First-principles data

Ta-Nb-V-Ni compound TaNbV₂Ni₂ (Amm2, orthorhombic)
functional: GGA-PBE
unit cell volume (24 atoms): 337.2 Å³